Simulation summary

DFT-LDA predicts that wurtzite aluminium antimonide (space group P63mc, hexagonal) has a unit cell volume of 113.8 Å³ and a number of atoms in the cell of 4.
rigid-ion Morse (force field) gives Ca2MgO3 (calcium magnesium oxide) (space group P-3m1, trigonal) a unit cell volume (Z = 1) of 73.41 Å³.
r2SCAN+U gives SrCo2(PO4)2·2H2O (space group C2/m, monoclinic) a unit cell volume of 370.1 Å³ and a number of atoms in the cell of 38.
r2SCAN+U gives Fr2TlCrF6 (space group Fm-3m) a unit cell volume of 792.8 Å³ and a number of formula units Z of 4.
GGA-PBEsol predicts that LuIn3C6N12 (space group R3) has a unit cell volume (hexagonal axes) of 948.6 Å³ and a number of atoms in the cell of 66.
r2SCAN+rVV10 predicts that Sn2CrMoS8 (tin chromium molybdenum sulfide) (space group P3m1, trigonal) (remark: not the ground state; doubtful: two programs disagree under rVV10) has a unit cell volume (Z = 1) of 243.4 Å³.
GGA-PBEsol gives Hf2ZrC3 (hafnium zirconium carbide) (space group I4/mmm, tetragonal) a unit cell volume of 148.6 Å³ and a number of formula units Z of 2.
r²SCAN gives HfNb5C6 (space group C2/m) a unit cell volume of 274.3 Å³ and a number of formula units Z of 2.
MS1 predicts that Rb3AuBr2 (rubidium gold bromide) (space group I4/mmm, tetragonal) has a unit cell volume (12 atoms) of 525.1 Å³.
GGA-PBEsol gives intermetallic NiAl2Cu5 (space group Pmmm, orthorhombic) a unit cell volume of 95.38 Å³ and a number of atoms in the cell of 8.
HSE06+D3 gives intermetallic CrGa (space group Fd-3m, cubic) a unit cell volume of 235.2 Å³ and a number of atoms in the cell of 16.
PET-OMat-S (machine-learned potential) gives intermetallic La7Rh3 (space group P63mc, hexagonal) a unit cell volume (20 atoms) of 593.1 Å³ and a volume per atom of 29.66 Å³.
PBEsol+D3(BJ) gives rutile MgF2 (space group P42/mnm) a unit cell volume (6 atoms) of 64.45 Å³.
r²SCAN predicts that Nb4Ni4SiGe3 (space group I4mm, tetragonal) has a unit cell volume of 337.4 Å³ and a number of formula units Z of 2.
SevenNet-l3i5 (machine-learned potential) predicts that KHg4As3 (potassium mercury arsenide) (space group P4/mmm, tetragonal) (remark: doubtful: it relaxed to a cell whose proportions differ from the given one's by over 8%) has a unit cell volume (Z = 1) of 210.8 Å³.
r²SCAN gives Li3Sr2CaAs3 (lithium strontium calcium arsenide) (space group P-6m2, hexagonal) a unit cell volume (Z = 1) of 207.1 Å³.
r²SCAN predicts that LaCu2ScO2Se2 (space group P4mm, tetragonal) has a unit cell volume of 132.0 Å³ and a number of atoms in the cell of 8.
GGA-PBE gives YInAl2N4 (yttrium indium aluminum nitride) (space group Cm, monoclinic) a unit cell volume of 184.5 Å³ and a number of atoms in the cell of 16.
PET-OMat-S (machine-learned potential) predicts that marcasite FeTe2 (space group Pnnm) has a unit cell volume (6 atoms) of 127.6 Å³ and a volume per atom of 21.26 Å³.
OFR2 predicts that intermetallic SrAg2Al2 (space group P4/nmm, tetragonal) has a unit cell volume (10 atoms) of 214.6 Å³.
PET-OMAD-S (machine-learned potential) gives InGaAl4Sb4As2 (space group Cm, monoclinic) a unit cell volume of 665.9 Å³, a number of formula units Z of 2 and a volume per atom of 27.75 Å³.
SCAN gives SrLaSiO3N (space group Pnma, orthorhombic) a unit cell volume (Z = 4) of 377.7 Å³.
GGA-PBE predicts that intermetallic NdMg (space group Pm-3m, cubic) has a unit cell volume of 58.76 Å³, a number of atoms in the cell of 2 and a volume per atom of 29.38 Å³.
HSE gives AgCuAlInSe4 (space group I-4) a unit cell volume (16 atoms) of 396.5 Å³.